{"formula": "ScHf4N4", "sg": "I4/m", "xc": "r2SCAN", "elastic stiffness C16 [GPa]": 5.5}
{"formula": "chalcopyrite AgInS2", "sg": "I-42d", "xc": "PET-OMAD-S (machine-learned potential)", "lowest zone-centre optic mode frequency (negative when imaginary) [cm⁻¹]": 33.83}
{"formula": "P63/mmc GaS(0001) on Pn-3m Cu2O(111)", "xc": "r2SCAN+rVV10 with HSE06 band edges", "valence band offset of GaS with respect to Cu2O [eV]": -0.953, "conduction band offset of GaS with respect to Cu2O [eV]": -0.628}
{"formula": "Hg2PdCu3", "sg": "P-3m1", "xc": "rSCAN", "calculated E_gap [eV]": 0.00}
{"formula": "SrHgSn", "sg": "P63mc", "xc": "r2SCAN", "V/N [A^3/atom]": 29.3}
{"formula": "Lu2Ta2O7", "sg": "Fd-3m", "xc": "r2SCAN", "imaginary part of the dielectric constant due to interband transitions at 0.5 eV": 8.4, "imaginary part of the dielectric constant due to interband transitions at 0.75 eV": 10, "imaginary part of the dielectric constant due to interband transitions at 1 eV": 9.5, "imaginary part of the dielectric constant due to interband transitions at 1.25 eV": 12, "imaginary part of the dielectric constant due to interband transitions at 1.5 eV": 8.3, "imaginary part of the dielectric constant due to interband transitions at 2 eV": 3.2}
{"formula": "cubic YRh2(111) grown on orthorhombic W2C(010)", "xc": "r2SCAN+rVV10", "work of separation W_sep [J/m2]": 4.49, "shortest nearest-neighbor distance across the interface [Å]": 2.06, "contact potential across the interface [eV]": -1.05}
{"formula": "Nb5Ni4P4", "sg": "I4/m", "xc": "r2SCAN", "a-axis resistivity at 300 K [μΩ-cm]": 58, "resistivity parallel to c at 300 K [μΩ-cm]": 46}
{"formula": "V4Cr3Rh", "sg": "P4/mmm", "xc": "r2SCAN", "elastic stiffness C11 [GPa]": 261, "elastic stiffness C12 [GPa]": 126, "elastic stiffness C13 [GPa]": 58.5, "elastic stiffness C33 [GPa]": 332, "elastic stiffness C44 [GPa]": 77.4, "elastic stiffness C66 [GPa]": 129}
{"formula": "La4GeTe3", "sg": "Cmmm", "xc": "r2SCAN+rVV10", "remark": "metallic, and in good metals electrons carry most of the heat", "bulk-to-shear modulus ratio": 1.86, "longitudinal acoustic velocity [km s⁻¹]": 4.01, "transverse elastic wave velocity vt [km s⁻¹]": 2.24, "average sound velocity [km s⁻¹]": 2.50, "characteristic Debye temperature Θ [K]": 232, "minimal lattice thermal conductivity (k_min) [W/m·K]": 0.46}
{"formula": "In2Ga3Bi", "sg": "C2/m", "xc": "r2SCAN", "imaginary part of the dielectric constant due to interband transitions at 3 eV": 14, "imaginary part of the dielectric constant due to interband transitions at 5 eV": 3.3}
{"formula": "KGaH3BP2O10", "sg": "C2/c", "xc": "r2SCAN", "3p orbital population per K atom (occupied states)": 6.0, "occupied K 3p band center relative to the valence band maximum [eV]": -10.42, "4s orbital population per Ga atom (occupied states)": 0.5, "occupied Ga 4s band center relative to the valence band maximum [eV]": -7.17, "4p orbital population per Ga atom (occupied states)": 0.8, "occupied Ga 4p band center relative to the valence band maximum [eV]": -4.88}
{"formula": "CuHg2GaS4", "sg": "I-4", "xc": "r2SCAN+SOC", "remark": "The undoped crystal's own electrons and holes change the coefficient by 10 μV/K or more up to 10¹⁸ per cm³ at 300 K, up to 10²⁰ at 600 K and up to 10²⁰ at 900 K, and the second set's often at heavier doping and lower temperature too. Those values, of which some even have their sign reversed, hang on the gap, and on giving electrons and holes the same relaxation time. r2SCAN usually makes a gap too narrow. HSE06 gives these bands a gap of 0.97 eV", "intrinsic σ/τ along the a axis at 300 K [×10¹⁸ per Ω m s]": 0.079, "intrinsic σ/τ along the a axis at 600 K [×10¹⁸ per Ω m s]": 0.80, "intrinsic σ/τ along the a axis at 900 K [×10¹⁸ per Ω m s]": 2.1, "intrinsic electrical conductivity in the c direction divided by the relaxation time at 300 K [×10¹⁸ per Ω m s]": 0.066, "intrinsic electrical conductivity in the c direction divided by the relaxation time at 600 K [×10¹⁸ per Ω m s]": 0.69, "intrinsic electrical conductivity in the c direction divided by the relaxation time at 900 K [×10¹⁸ per Ω m s]": 1.9}
{"formula": "BaY2Si2O7F2", "sg": "P-1", "case": "N on O's site, site 2i at 0.32 0.07 0.35", "xc": "r2SCAN with HSE06 band edges", "ZPL position for electron capture by a center of charge 0 [eV]": 4.68, "reorganisation energy λ for electron capture by a centre of charge 0 [eV]": 1.41, "mean phonon energy Eph for capture of an electron by the 0 charge state [meV]": 75, "lower bound on the electron–phonon coupling strength (Huang–Rhys S) for electron capture at defect charge 0": 18.7, "peak photon energy emitted if electron capture by the 0 charge state is radiative [eV]": 3.26}
{"formula": "Ca6Ag5Ga", "sg": "Cmmm", "xc": "r2SCAN", "plasma frequency ωp [eV]": 4.44, "root-mean-square Fermi velocity [×10⁵ m/s]": 5.41, "interconnect figure of merit ρλ [×10⁻¹⁶ Ω m²]": 14.9, "min. plasma freq. [eV]": 4.01, "maximum plasma frequency [eV]": 5.10, "ρλ product along the best axis [×10⁻¹⁶ Ω m²]": 12.2}
{"formula": "HfTe5", "sg": "Cm", "xc": "r2SCAN+rVV10", "bulk-to-shear modulus ratio": 1.53, "longitudinal acoustic velocity [km s⁻¹]": 2.48, "transverse elastic wave velocity vt [km s⁻¹]": 1.47, "average sound velocity [km s⁻¹]": 1.63, "characteristic Debye temperature Θ [K]": 152, "minimal lattice thermal conductivity (k_min) [W/m·K]": 0.30}
{"formula": "ScSbSe3", "sg": "R3m", "case": "at 300 K", "xc": "r2SCAN+rVV10", "single-grain lattice thermal conductivity κl (a axis, 100 nm grain) [W/m·K]": 2.8, "κL ∥ b (within one 100 nm grain) [W/m·K]": 2.8, "grain-interior phonon thermal conductivity parallel to c at 100 nm grain size [W/m·K]": 0.54}
{"formula": "LiAlP4O12", "sg": "Pbcn", "xc": "HSE06", "calculated smallest direct band-gap energy Eg,dir [eV]": 7.91, "calculated band gap with SOC [eV]": 7.91}
{"formula": "β-V2O5", "sg": "P21/m", "case": "(10-2) surface, top layer a half layer of O, then O (out of VO), O, V, V (out of VO), a half layer of O and O", "xc": "r2SCAN+rVV10", "surface energy γ [J/m2]": 0.40}
{"formula": "Sc2Ni6Si", "sg": "P-3m1", "xc": "r2SCAN", "Sc-site Vzz [×10²¹ V/m²]": 0.57, "asymmetry parameter η of the Sc EFG tensor": 0.00, "magnitude of e²qQ/h at the Sc site [MHz]": 3.04, "highest zero-field quadrupole resonance frequency of the Sc nuclei [MHz]": 0.651, "Ni-site Vzz [×10²¹ V/m²]": -2.97, "asymmetry parameter η of the Ni EFG tensor": 0.14}
{"formula": "CaGa2S4", "sg": "Fddd", "case": "missing Ga atom, site 32h at 0.09 0.3 0.25", "xc": "r2SCAN with HSE06 band edges", "remark": "further charges may be stable", "ZPL position for electron capture by a center of charge +1 [eV]": 2.05, "reorganisation energy λ for electron capture by a centre of charge +1 [eV]": 1.32, "mean phonon energy Eph for capture of an electron by the +1 charge state [meV]": 25, "lower bound on the electron–phonon coupling strength (Huang–Rhys S) for electron capture at defect charge +1": 52.0, "classical electron capture barrier for charge state +1 [eV]": 0.10, "peak photon energy emitted if electron capture by the +1 charge state is radiative [eV]": 0.73}
{"formula": "CeCuSi", "sg": "P63/mmc", "xc": "r2SCAN", "remark": "metallic, and in good metals electrons carry most of the heat", "bulk-to-shear modulus ratio": 1.52, "longitudinal acoustic velocity [km s⁻¹]": 4.88, "transverse elastic wave velocity vt [km s⁻¹]": 2.89, "average sound velocity [km s⁻¹]": 3.21, "characteristic Debye temperature Θ [K]": 349, "minimal lattice thermal conductivity (k_min) [W/m·K]": 0.79}
{"formula": "TiVMoAl", "sg": "F-43m", "xc": "r2SCAN", "real relative permittivity (n² − k²) at 633 nm": 5.1, "imaginary permittivity ε″ at 633 nm": 25}
{"formula": "berndtite (SnS2)", "sg": "P-3m1", "case": "missing Sn atom", "xc": "r2SCAN+rVV10 with HSE06 band edges", "remark": "further charges may be stable", "photoluminescence linewidth at 300 K for recombination of a conduction-band electron with the defect in charge state +2 [eV]": 0.43}
{"formula": "SrCu2SiS4", "sg": "I-42m", "case": "(100) surface, top layer 2 S, then SrCu2Si, from the bulk band edges", "xc": "HSE06", "surface electron affinity [eV]": 3.05}
{"formula": "Ca2GaNbO6", "sg": "P21/c", "xc": "r2SCAN", "F_vib including zero-point energy at 50 K [meV atom⁻¹]": 64, "F_vib including zero-point energy at 100 K [meV atom⁻¹]": 63, "F_vib including zero-point energy at 200 K [meV atom⁻¹]": 55, "F_vib including zero-point energy at 298 K [meV atom⁻¹]": 39, "F_vib including zero-point energy at 600 K [meV atom⁻¹]": -46, "F_vib including zero-point energy at 1000 K [meV atom⁻¹]": -215}
{"formula": "K3Tb(PO4)2", "sg": "P21/m", "xc": "HSE06", "remark": "4f levels left out", "calculated E_gap [eV]": 6.99}
{"formula": "SiAsSe glass (atomic ratio Si:As:Se = 15:6:79)", "xc": "r2SCAN+rVV10", "remark": "a learned potential made the glass", "cv (harmonic, 100 K) [kJ/(kg K)]": 0.227, "cv (harmonic, 150 K) [kJ/(kg K)]": 0.272, "cv (harmonic, 200 K) [kJ/(kg K)]": 0.299, "cv (harmonic, 250 K) [kJ/(kg K)]": 0.314, "cv (harmonic, 300 K) [kJ/(kg K)]": 0.324, "cv (harmonic, 400 K) [kJ/(kg K)]": 0.335}
{"formula": "ZrS3", "sg": "P21/m", "xc": "r2SCAN", "hole polaron coupling constant α": 0.68, "electron polaron coupling constant α": 0.71}
{"formula": "Sn4H6Cl10Si4", "sg": "P-1", "xc": "HSE06+D3", "calculated E_gap [eV]": 4.27}
{"formula": "Tl3Tm2ScS6", "sg": "C2/m", "xc": "r2SCAN", "CBM effective mass [m_0]": 0.88}
{"formula": "La2YPdPt2Sn3", "sg": "Amm2", "xc": "r2SCAN", "4d orbital population per Pd atom (occupied states)": 9.2, "band center ε_4d − EF of occupied Pd states [eV]": -3.77, "5d orbital population per Pt atom (occupied states)": 9.0, "band center ε_5d − EF of occupied Pt states [eV]": -3.55, "5s orbital population per Sn atom (occupied states)": 1.4, "band center ε_5s − EF of occupied Sn states [eV]": -7.75}